Within r²SCAN, Y3Au2 [Cmmm] is found to have a cell volume V (10 atoms) of 266.9 Å³ and a volume per atom of 26.69 Å³.